Ag2CdZn3Ga2S8 (space group P1), (001) surface, ending in S over CdZn, from the bulk band edges by r²SCAN → surface electron affinity 4.19 eV
(100) wurtzite-derived Mg$_2$N$_3$Sb surface, t$_{film}$ = 5.1 Å by HSE06 → surface electron affinity 2.89 eV
spinel Cu2GeO4 (space group I41/amd), (110) surface, ending in half a plane of Cu2O4 over Ge, Cu2O4, Ge, Cu2O4, Ge and Cu2O4, from the bulk band edges by r²SCAN → surface electron affinity 5.78 eV
(001) CdSe$_4$Zn$_3$ surface (space group P-4m2), a half layer of Zn termination above Se and Cd, from the bulk band edges by HSE06 → surface electron affinity 3.76 eV
(101) AlCuO$_6$Te surface (space group P4$_2$nm), O termination above Cu, O, O and Te, from the bulk band edges by HSE06 → surface electron affinity 6.15 eV
(101) O$_5$Sr$_2$W surface (space group Pnma), 2 O termination above Sr, from the bulk band edges by r²SCAN → surface electron affinity 2.14 eV
Mg5Se4S (space group Immm), (001) surface, ending in half a plane of MgSe over MgSe, from the bulk band edges by HSE06 → surface electron affinity 2.93 eV
Ag3VSe3S (space group R3m), (10-11) surface, ending in half a plane of Ag over Se, from the bulk band edges by HSE06 → surface electron affinity 2.90 eV